First-principles data

r²SCAN+rVV10 gives AuCsS3 in C2/c a unit cell volume (20 atoms) of 582.8 Å³ and a volume per atom of 29.14 Å³.
r²SCAN+D3(BJ) gives C7H7NO3S in P-1 a unit cell volume (38 atoms) of 369.9 Å³ and a volume per atom of 9.735 Å³.
PBEsol predicts that Au5Zn in P-62m has a unit cell volume of 100.6 Å³ and a number of formula units Z of 1.
r²SCAN predicts that GaInN4Sc2 in Cmmm has a unit-cell volume of 181.3 Å³ and a number of formula units Z of 2.